Computed values

Within HSE06, monoclinic GaSi₃C₃N [Pm] is found to have a κ_lat (a axis, 300 K, HSE06 BTE) of 153.97 W m⁻¹ K⁻¹, a lattice thermal conductivity along the b axis at room temperature from the Boltzmann transport equation with HSE06 of 199.63 W m⁻¹ K⁻¹, a κL along c at room temperature (HSE06, phonon BTE) of 154.22 W m⁻¹ K⁻¹, a thermal-conductivity-weighted median phonon mean free path at room temperature from HSE06 BTE calculations of 898.1 nm, a HSE06-BTE average κ_lat at room temperature with no isotope scattering of 181.85 W m⁻¹ K⁻¹ and a τ_4ph⁻¹/τ_tot⁻¹ for heat-carrying phonons at room temperature (HSE06, Boltzmann equation) of 1.7 %. tetragonal MgZrN₂ [I4₁/amd] was studied in HSE06, where its κ_lat (a axis, 300 K, HSE06 BTE) equals 13.48 W m⁻¹ K⁻¹, its lattice thermal conductivity along the b axis at room temperature from the Boltzmann transport equation with HSE06 equals 13.48 W m⁻¹ K⁻¹, its κL along c at room temperature (HSE06, phonon BTE) equals 11.10 W m⁻¹ K⁻¹, its thermal-conductivity-weighted median phonon mean free path at room temperature from HSE06 BTE calculations equals 104.1 nm, its HSE06-BTE average κ_lat at room temperature with no isotope scattering equals 12.97 W m⁻¹ K⁻¹ and its τ_4ph⁻¹/τ_tot⁻¹ for heat-carrying phonons at room temperature (HSE06, Boltzmann equation) equals 10.2 %.